First-principles data

Formula & Symmetry & Theory & Remark & Result \\
\hline
NaLiCr₂F₈ & Immm, #71 & MACE-MPA-0+D3(BJ) (machine-learned potential) & - & unit cell volume 294.8 Å³; number of formula units Z 2 \\
InGaPAs & P3m1, #156 & r²SCAN+D3(BJ) & - & unit cell volume (4 atoms) 95.91 Å³ \\
Zr₅Pb₃Te & P6₃/mcm, #193 & r2SCAN & - & unit cell volume (Z = 2) 419.4 Å³ \\
TaRh₃ & P6₃/mmc, #194 & SG4 & - & unit cell volume 113.9 Å³; number of atoms in the cell 8 \\
RuCo₂Si₆ & P-3m1, #164 & PBE & - & unit cell volume (9 atoms) 122.1 Å³ \\
WMo2 & Fmmm & PBE & - & unit cell volume 191.5 Å³; number of atoms in the cell 12; volume per atom 15.96 Å³ \\
Rb₂Ag₂HfS₄ & C222, #21 & r2SCAN & - & unit cell volume (18 atoms) 497.2 Å³; volume per atom 27.62 Å³ \\
TiAl & P-3m1, #164 & EAM (force field) & doubtful: it relaxed to a cell whose proportions differ from the given one's by over 8% & unit cell volume 70.64 Å³; number of formula units Z 2 \\
MgFe₂Al₅ & Pnnm, #58 & r2SCAN & - & unit cell volume (16 atoms) 256.2 Å³ \\
TiMo₂C₂ & C2/c, #15 & r2SCAN & - & unit cell volume 234.0 Å³; number of formula units Z 4 \\
BaHBrCl & Pm & r2SCAN & - & unit cell volume 216.8 Å³; number of formula units Z 2 \\
Au₄Zr₂Se₃S₃ & Cm, #8 & vdW-DF2 & - & unit cell volume 665.9 Å³; number of formula units Z 2; volume per atom 27.75 Å³ \\
Cd3ZnO4 & P-43m & r²SCAN+D3(BJ)-ATM & - & unit cell volume 119.4 Å³; number of formula units Z 1 \\
Sr₂SI₂ & P-3m1, #164 & PET-OMAD-S+D3(BJ) (machine-learned potential) & - & unit cell volume (Z = 1) 167.9 Å³ \\
HfZr₃N₄ & Cmmm, #65 & r2SCAN & - & unit cell volume (16 atoms) 190.9 Å³; volume per atom 11.93 Å³ \\
CoSi₄O₁₀ & P4/ncc, #130 & vdW-DF2 & - & unit cell volume 803.3 Å³; number of formula units Z 4 \\
Lu₃Y₁₃O₂₄ & C2, #5 & r2SCAN & - & unit cell volume (Z = 2) 1178 Å³ \\
In₃AlP₄ & P3m1, #156 & PBEsol & - & unit cell volume (8 atoms) 192.6 Å³ \\
ZrPd6Bi & P4/mmm & rMS-RPBEl & - & unit cell volume 132.3 Å³; number of formula units Z 1; volume per atom 16.54 Å³ \\
RhPtAl₂ & P4/mmm, #123 & PBEsol & - & unit cell volume 55.45 Å³; number of atoms in the cell 4 \\
In₂GaP₃ & I-4m2, #119 & PBE & - & unit cell volume 294.0 Å³; number of atoms in the cell 12 \\
ScIr2Ga & Fm-3m & r2SCAN & - & unit cell volume (Z = 4) 239.9 Å³ \\
KLiPa₂Se₅ & I4/mcm, #140 & r²SCAN+rVV10 & - & unit cell volume 906.5 Å³; number of formula units Z 4 \\
Be3CdSeTe3 & R3m & PBEsol & - & unit cell volume (hexagonal axes, 24 atoms) 561.3 Å³; volume per atom 23.39 Å³ \\
NiSnN₂ & I-42d, #122 & SevenNet-l3i5 (machine-learned potential) & - & unit cell volume (16 atoms) 213.1 Å³; volume per atom 13.32 Å³ \\
TiS & P-6m2, #187 & rVV10 & - & unit cell volume (2 atoms) 30.52 Å³ \\
In₃Se₄ & R-3m, #166 & vdW-DF3-opt2 & - & unit cell volume (hexagonal axes) 531.3 Å³; number of atoms in the cell 21 \\
Zr₇Mn₂ & C2/m, #12 & PET-OMat-S (machine-learned potential) & - & unit cell volume (18 atoms) 362.3 Å³ \\
ZrTiS₄ & C2/m, #12 & PBEsol & - & unit cell volume 505.5 Å³; number of atoms in the cell 24; volume per atom 21.06 Å³ \\
Sb2In2Se3Te3 & R3m & r²SCAN+D3(BJ) & - & unit cell volume (hexagonal axes, 30 atoms) 869.1 Å³; volume per atom 28.97 Å³ \\
NiFeCo & I4mm, #107 & MEAM (force field) & - & unit cell volume (6 atoms) 68.04 Å³ \\
BeZn₂Ge₃As₆ & C2, #5 & SevenNet-0 (machine-learned potential) & - & unit cell volume 537.0 Å³; number of formula units Z 2 \\